We ran r²SCAN on Cu$_{5}$RuZr$_{6}$ [Cmmm, No. 65] and found that its site-projected magnetic moment of Ru is -0.22 μ_B.